Q: What does HSE06+SOC give for conduction electrons in Sr₂AgCuSe₂F₂ [P-4m2]?
A: The S at carrier concentration 1e+18 cm⁻³ and T = 300 K is -335 uV/K, the S at carrier concentration 1e+19 cm⁻³ and T = 300 K is -154 uV/K and the S at carrier concentration 1e+20 cm⁻³ and T = 300 K is -43 uV/K.

Q: What does r2SCAN+rVV10 give for Zr3Zn3O [Fd-3m]?
A: The formation enthalpy is -1.10 eV per atom.

Task: estimate the PET-OMat-S (machine-learned potential) result for Mn3NiAl4 [Pmmm].
Answer: lowest q = 0 optical phonon frequency ν_opt (minus sign if imaginary) -67.48 cm^-1

Q: What does r2SCAN+U give for RbTi4O8 [Cm]?
A: The energy offset ΔE to the next same-spin valence band is 2.84 eV.

Task: estimate the r2SCAN result for Ru₂Si on top of silicon (111), with interfacial C.
Answer: interface energy 0.46 J/m²

Task: estimate the HSE06 result for KTlIn₂Cl₄ [P2/m].
Answer: computed electronic band gap 2.53 eV

Q: What does r2SCAN give for the Ba₂MnIr₃O₁₂(0001) surface [R-3m] (terminated by half a plane of Mn over Ba)?
A: The electron work function is 4.12 eV.

Q: What does r2SCAN give for RbGdBeF₆ [P2₁/m]?
A: The energy above the convex hull is 0.0 meV atom⁻¹, the atomisation energy per atom is 5.39 eV per atom and the density is 4.78 g/cc.

Q: What does HSE06 give for AcSiSe₃ [P2₁/c]?
A: The computed electronic band gap is 3.24 eV.

Task: estimate the r2SCAN result for Pu₂Al₃Ge [R-3m].
Answer: mean Pu Bader volume 22.4 Å^3, mean Al Bader volume 16.4 Å^3 and mean Ge Bader volume 24.7 Å^3

Task: estimate the HSE06 on a learned potential's paths result for O migration by the vacancy mechanism in Gd2Ti2O7 [Fd-3m] (charge: -2, path: the easiest).
Answer: activation energy for migration 0.38 eV

Q: What does r2SCAN give for Ag₃AlF₆ [C2/m]?
A: The energy above the convex hull is 1 meV atom⁻¹, the atomisation energy per atom is 4.01 eV per atom and the density is 5.99 g/cc.

Task: estimate the r2SCAN result for Mn₂B₃ [Cmcm] (nonmagnetic calculation).
Answer: density 6.33 g/cc, atomisation energy per atom 5.11 eV per atom and total density of states (TDOS) at E_F 0.964 per eV per atom

Q: What does HSE06 give for MgGa2GeN4 [Pmn21] (temperature: 300)?
A: The largest principal value of the lattice thermal conductivity tensor at 300 K (HSE06, phonon BTE) is 99.10 W/m·K, the direction-averaged LTC in the isotopically pure limit at 300 K (phonon BTE at the HSE06 level) is 102.35 W/m·K, the four-phonon scattering fraction for heat-carrying phonons at 300 K (BTE, HSE06) is 2.4 %, the phonon mean free path at 50% cumulative lattice thermal conductivity at 300 K (BTE, HSE06) is 457.2 nm, the HSE06 lattice thermal conductivity in the a direction at 300 K from the phonon BTE is 95.94 W/m·K and the lattice contribution to the thermal conductivity along b at 300 K (Boltzmann transport, HSE06 hybrid functional) is 90.59 W/m·K.

Task: estimate the MACE-MPA-0 (machine-learned potential) result for Sc2AgP2O [C2/m].
Answer: lowest q = 0 optical phonon frequency ν_opt (minus sign if imaginary) 74.99 cm^-1

Q: What does r2SCAN give for PuAu₂Zn₃ [P6/mmm]?
A: The saturation magnetisation μ_0M_s is 0.62 T and the spin polarization at the Fermi level is 66 %.

Task: estimate the r2SCAN result for Y₅Cu₂Sb [I4/mcm].
Answer: hyperbolic bandwidth 0.00 eV and mean interband ε″ (800–2500 nm) 37

Task: estimate the r2SCAN result for LuCr2Si2 [I4/mmm].
Answer: unscreened plasma frequency 3.12 eV, rms Fermi velocity ⟨v_F²⟩^(1/2) 3.68 ×10⁵ m/s, product of resistivity and mean free path 20.5 ×10⁻¹⁶ Ω m², plasma frequency along the direction where it is lowest 2.66 eV, largest principal plasma frequency 3.33 eV and product of bulk resistivity and mean free path (ρ_0λ) along the optimal axis 18.5 ×10⁻¹⁶ Ω m²

Q: What does r2SCAN+rVV10 give for Ba3Nb2S9 [P21/c]?
A: The cell volume per atom is 25.3 Å3/atom.

Q: What does r2SCAN+rVV10 give for amorphous Ge16Te84 (remark: a learned potential made the glass)?
A: The density is 5.526 g/cc, the tensile modulus is 19.058 GPa, the ⟨CN⟩ is 2.470, the average distance between bonded atoms is 2.741 Å and the energy of formation is 0.091 eV per atom.

Q: What does r2SCAN give for Fr2RbLaF6 [Fm-3m]?
A: The formation enthalpy is -3.48 eV per atom.

Task: estimate the PBEsol result for ZrAgZn [P-62m].
Answer: cell volume per atom 17.8 Å3/atom

Task: estimate the r2SCAN+U result for Li₂MnIrO₆ [C2].
Answer: electron DOS effective mass 7.3 m_0, electron effective density of states (Nc) at 300 K 4.9e+20 per cm³, separation between the lowest conduction band and the next one of the same spin 0.21 eV, effective hole mass 3.8 m_0, DOS effective mass m*_DOS (holes) 7.1 m_0 and effective density of states in the valence band at 300 K 4.7e+20 per cm³

Q: What does r2SCAN+rVV10 give for SbICl₄ [P1]?
A: The computed E_g^dir is 1.04 eV and the computed E_gap with SO coupling is 1.04 eV.